Crystal, Space group, System, Method, Onset of the high-absorption region (α ≥ 10/μm) [eV], Power reflection coefficient at 589 nm [%], Optical constant n at 589 nm, Optical extinction coefficient at a wavelength of 589 nm, Optical constant n at 193 nm, Optical extinction coefficient at a wavelength of 193 nm
SnSTe, "P2₁/c, #14", -, rev-vdW-DF2, 1.271, 36.48, 3.290, 1.522, 1.638, 1.879
Pb₃HgSe₂Te₂, "Amm2, #38", -, GAM, 1.321, 53.51, 4.923, 2.697, 1.163, 1.647
Y₂Se₃ (yttrium(III) selenide), "P3̄m1, #164", shear strain of +2.25% between the [11̄00] and [0001] directions, HISS, 3.050, 25.59, 3.047, 0.000, 2.232, 2.133
CaSiF₆ (calcium fluorosilicate), "R3̄, #148", -, DFT-PBEsol, 8.854, 2.761, 1.399, 0.000, 1.485, 0.000